Calculated properties

Lu2NI2F in P-4m2 / r2SCAN+rVV10 / net magnetic moment 0.00 μB/formula unit
Tl2NiFeCl6 in P4/mmm / r2SCAN+U+rVV10 / net magnetic moment 0.00 μB/formula unit
Sc3Ti3W2Zn4 in I4/mmm / optB88-vdW (remark: another spin order may be lower) / net magnetic moment 0.91 μB/formula unit
ZrVGe2 in P4/mmm / PBEsol / net magnetic moment 0.49 μB/formula unit
Rb7LiPb8O12 in P1 / r2SCAN / net magnetic moment 0.00 μB/formula unit
NaAg2 in Fd-3m / r2SCAN / net magnetic moment 0.00 μB/formula unit
TaRuO4 in Cmmm / PBEsol / net magnetic moment 0.22 μB/formula unit
Ta2Ga5 in P4/mbm / r2SCAN / net magnetic moment 0.00 μB/formula unit
Nd2Mn3FeSi4 in P-4m2 / r2SCAN (remark: 4f moments left out) / net magnetic moment 2.92 μB/formula unit
Cu3Ge in Pm-3m / r2SCAN / net magnetic moment 0.00 μB/formula unit
Li2CaI4 in I-4 / r2SCAN+rVV10 / net magnetic moment 0.00 μB/formula unit
CeCoOSe2 in C2/m / r2SCAN / net magnetic moment 0.00 μB/formula unit
TlAg16Ga7B8Se32 in I-4 / HSE06 / net magnetic moment 0.00 μB/formula unit
Sr2NiGa5Si in Cmcm / r2SCAN / net magnetic moment 0.00 μB/formula unit
CuMoO4 in C2/c / rVV10 / net magnetic moment 0.96 μB/formula unit
Co6PdPtNi in Cm / vdW-DF2 (remark: another spin order may be lower) / net magnetic moment 11.02 μB/formula unit
Hf2CuSi2 in C2/m / r2SCAN / net magnetic moment 0.00 μB/formula unit
TaZn3 in Pm-3m / r2SCAN / net magnetic moment 0.00 μB/formula unit
CoNi in P4/nmm / PBEsol+SOC / net magnetic moment 2.25 μB/formula unit
Cu3ZnTi24Se48Br in Pm / r2SCAN+rVV10 / net magnetic moment 0.00 μB/formula unit
Mg2As2O7 in Fd-3m / HSEsol / net magnetic moment 0.00 μB/formula unit
LiTaOCl4 in C2/m / r2SCAN+rVV10 / net magnetic moment 0.00 μB/formula unit
Rb2NaFeOF5 in I4mm / r2SCAN+U / net magnetic moment 0.00 μB/formula unit
UN in Fm-3m / LAK (remark: in its own antiferromagnetic order) / net magnetic moment 0.00 μB/formula unit
PtBiSb in P213 / r2SCAN / net magnetic moment 0.00 μB/formula unit
InSiTe3 in R-3 / HSE06 / net magnetic moment 0.00 μB/formula unit
Tl2Co3Br8 in C2/m / r2SCAN+U+rVV10 / net magnetic moment 0.00 μB/formula unit
HfZrCoSi2 in I-4m2 / r2SCAN (remark: another spin order may be lower) / net magnetic moment 1.60 μB/formula unit
W13Mo3 in Amm2 / r2SCAN / net magnetic moment 0.00 μB/formula unit
Sn7GeO16 in Immm / r2SCAN / net magnetic moment 0.00 μB/formula unit
TiTaO4 in I41md / N12-SX (remark: other calculations of this phase find no net moment) / net magnetic moment 1.00 μB/formula unit
LiCuIn2Te4 in I-4 / r2SCAN / net magnetic moment 0.00 μB/formula unit